Simulation summary

1. Cr-Co-Rh compound Cr2CoRh in I4/mmm, no. 139: r²SCAN ħω_p 4.22 eV, root-mean-square Fermi velocity 3.22 ×10⁵ m/s, ρλ 9.48 ×10⁻¹⁶ Ω m², minimum unscreened plasma frequency 3.87 eV, highest plasma frequency ω_p in any direction 4.38 eV, best-axis ρλ 8.76 ×10⁻¹⁶ Ω m²
2. Yb-Pt-In compound YbPtIn2 in Cmcm, no. 63: r²SCAN ħω_p 4.05 eV, root-mean-square Fermi velocity 4.43 ×10⁵ m/s, ρλ 14.2 ×10⁻¹⁶ Ω m², minimum unscreened plasma frequency 3.68 eV, highest plasma frequency ω_p in any direction 4.40 eV, best-axis ρλ 12.6 ×10⁻¹⁶ Ω m²
3. Ca-La-Y-Fe compound CaLaY2Fe in P4/mmm, no. 123: r²SCAN ħω_p 1.67 eV, root-mean-square Fermi velocity 2.20 ×10⁵ m/s, ρλ 42.1 ×10⁻¹⁶ Ω m², minimum unscreened plasma frequency 1.40 eV, highest plasma frequency ω_p in any direction 1.79 eV, best-axis ρλ 37.0 ×10⁻¹⁶ Ω m²
4. Pd6ZnBi in P4/mmm: r²SCAN ħω_p 3.69 eV, root-mean-square Fermi velocity 3.36 ×10⁵ m/s, ρλ 14.4 ×10⁻¹⁶ Ω m², minimum unscreened plasma frequency 3.61 eV, highest plasma frequency ω_p in any direction 3.85 eV, best-axis ρλ 12.4 ×10⁻¹⁶ Ω m²
5. Ba-Au-Ga-Al compound Ba2Au3Ga4Al in P-4m2, no. 115: r²SCAN ħω_p 4.44 eV, root-mean-square Fermi velocity 6.03 ×10⁵ m/s, ρλ 15.9 ×10⁻¹⁶ Ω m², minimum unscreened plasma frequency 3.13 eV, highest plasma frequency ω_p in any direction 4.96 eV, best-axis ρλ 12.4 ×10⁻¹⁶ Ω m²
6. Ge1 P2 S3 Y6 in C2/m, no. 12: r²SCAN ħω_p 4.23 eV, root-mean-square Fermi velocity 7.84 ×10⁵ m/s, ρλ 22.2 ×10⁻¹⁶ Ω m², minimum unscreened plasma frequency 4.08 eV, highest plasma frequency ω_p in any direction 4.33 eV, best-axis ρλ 20.9 ×10⁻¹⁶ Ω m²
7. Ti4V4Mo3 in C2/m: r²SCAN ħω_p 2.60 eV, root-mean-square Fermi velocity 1.92 ×10⁵ m/s, ρλ 15.7 ×10⁻¹⁶ Ω m², minimum unscreened plasma frequency 1.72 eV, highest plasma frequency ω_p in any direction 3.36 eV, best-axis ρλ 9.91 ×10⁻¹⁶ Ω m²
8. cobalt palladium telluride CoPd5Te in P4/mmm, no. 123: r²SCAN ħω_p 2.77 eV, root-mean-square Fermi velocity 3.69 ×10⁵ m/s, ρλ 27.2 ×10⁻¹⁶ Ω m², minimum unscreened plasma frequency 2.63 eV, highest plasma frequency ω_p in any direction 3.04 eV, best-axis ρλ 26.2 ×10⁻¹⁶ Ω m²
9. La-Y-In compound LaY2In2 in P4/mbm, no. 127: r²SCAN ħω_p 2.52 eV, root-mean-square Fermi velocity 2.97 ×10⁵ m/s, ρλ 24.6 ×10⁻¹⁶ Ω m², minimum unscreened plasma frequency 2.10 eV, highest plasma frequency ω_p in any direction 3.21 eV, best-axis ρλ 16.3 ×10⁻¹⁶ Ω m²
10. Ca-La-Pd-Ag compound CaLaPdAg in F-43m, no. 216: r²SCAN ħω_p 4.58 eV, root-mean-square Fermi velocity 5.52 ×10⁵ m/s, ρλ 13.2 ×10⁻¹⁶ Ω m²
11. Ge1 Te3 Yb1 in P-31m, no. 162: r2SCAN+rVV10 ħω_p 1.37 eV, root-mean-square Fermi velocity 1.59 ×10⁵ m/s, ρλ 54.6 ×10⁻¹⁶ Ω m², minimum unscreened plasma frequency 1.18 eV, highest plasma frequency ω_p in any direction 1.45 eV, best-axis ρλ 50.4 ×10⁻¹⁶ Ω m²
12. Sc-Ni-Sn compound ScNiSn in P-62m, no. 189: r²SCAN ħω_p 3.02 eV, root-mean-square Fermi velocity 4.72 ×10⁵ m/s, ρλ 27.1 ×10⁻¹⁶ Ω m², minimum unscreened plasma frequency 0.98 eV, highest plasma frequency ω_p in any direction 5.04 eV, best-axis ρλ 10.1 ×10⁻¹⁶ Ω m²
13. Bi1 Ge2 La2 in P4/mbm, no. 127: r2SCAN+rVV10 ħω_p 3.38 eV, root-mean-square Fermi velocity 5.09 ×10⁵ m/s, ρλ 23.2 ×10⁻¹⁶ Ω m², minimum unscreened plasma frequency 2.83 eV, highest plasma frequency ω_p in any direction 4.27 eV, best-axis ρλ 14.4 ×10⁻¹⁶ Ω m²
14. rubidium hexabromoantimonate(IV) (Rb2SbBr6) in Fm-3m, no. 225: r2SCAN+rVV10 ħω_p 1.54 eV, root-mean-square Fermi velocity 2.96 ×10⁵ m/s, ρλ 62.9 ×10⁻¹⁶ Ω m²
15. La-Mg-Pt compound LaMg3Pt in P21/m, no. 11: r²SCAN ħω_p 3.44 eV, root-mean-square Fermi velocity 4.80 ×10⁵ m/s, ρλ 21.5 ×10⁻¹⁶ Ω m², minimum unscreened plasma frequency 2.84 eV, highest plasma frequency ω_p in any direction 4.00 eV, best-axis ρλ 17.0 ×10⁻¹⁶ Ω m²
16. rubidium sodium indium iodide RbNaInI6 in P1, no. 1: r2SCAN+rVV10 ħω_p 2.41 eV, root-mean-square Fermi velocity 12.6 ×10⁵ m/s, ρλ 106 ×10⁻¹⁶ Ω m², minimum unscreened plasma frequency 0.01 eV, highest plasma frequency ω_p in any direction 4.18 eV, best-axis ρλ 35.2 ×10⁻¹⁶ Ω m²
17. B13C2 in R-3m: r²SCAN ħω_p 3.24 eV, root-mean-square Fermi velocity 3.73 ×10⁵ m/s, ρλ 18.6 ×10⁻¹⁶ Ω m², minimum unscreened plasma frequency 2.69 eV, highest plasma frequency ω_p in any direction 4.11 eV, best-axis ρλ 13.1 ×10⁻¹⁶ Ω m²
18. Sr-Ni-Zn compound Sr8NiZn2 in C2/m, no. 12: r2SCAN+rVV10 ħω_p 1.89 eV, root-mean-square Fermi velocity 2.68 ×10⁵ m/s, ρλ 39.6 ×10⁻¹⁶ Ω m², minimum unscreened plasma frequency 1.76 eV, highest plasma frequency ω_p in any direction 2.08 eV, best-axis ρλ 34.1 ×10⁻¹⁶ Ω m²
19. Er-Pt compound Er5Pt3 in P63/mcm, no. 193: r²SCAN ħω_p 2.69 eV, root-mean-square Fermi velocity 2.74 ×10⁵ m/s, ρλ 19.7 ×10⁻¹⁶ Ω m², minimum unscreened plasma frequency 2.23 eV, highest plasma frequency ω_p in any direction 3.42 eV, best-axis ρλ 12.6 ×10⁻¹⁶ Ω m²
20. lanthanum platinum silicide La2Pt6Si in P-3m1, no. 164: r²SCAN ħω_p 3.64 eV, root-mean-square Fermi velocity 5.18 ×10⁵ m/s, ρλ 21.5 ×10⁻¹⁶ Ω m², minimum unscreened plasma frequency 3.37 eV, highest plasma frequency ω_p in any direction 4.13 eV, best-axis ρλ 15.9 ×10⁻¹⁶ Ω m²
21. Sr-Ag-In compound Sr2Ag5In5 in Pmmm, no. 47: r²SCAN ħω_p 5.27 eV, root-mean-square Fermi velocity 8.44 ×10⁵ m/s, ρλ 16.1 ×10⁻¹⁶ Ω m², minimum unscreened plasma frequency 4.66 eV, highest plasma frequency ω_p in any direction 5.70 eV, best-axis ρλ 14.0 ×10⁻¹⁶ Ω m²
22. Cu2 In1 S2 Te1 in Cc, no. 9: r²SCAN ħω_p 2.36 eV, root-mean-square Fermi velocity 3.05 ×10⁵ m/s, ρλ 29.3 ×10⁻¹⁶ Ω m², minimum unscreened plasma frequency 2.00 eV, highest plasma frequency ω_p in any direction 2.84 eV, best-axis ρλ 20.2 ×10⁻¹⁶ Ω m²
23. Mg8RhGe2 in C2/m: r²SCAN ħω_p 3.14 eV, root-mean-square Fermi velocity 5.89 ×10⁵ m/s, ρλ 31.4 ×10⁻¹⁶ Ω m², minimum unscreened plasma frequency 2.17 eV, highest plasma frequency ω_p in any direction 3.56 eV, best-axis ρλ 25.5 ×10⁻¹⁶ Ω m²
24. gallium rhodium sulfide GaRh5S8 in F-43m, no. 216: r²SCAN ħω_p 0.96 eV, root-mean-square Fermi velocity 1.13 ×10⁵ m/s, ρλ 67.7 ×10⁻¹⁶ Ω m², charge-current spin polarization P_j -100 %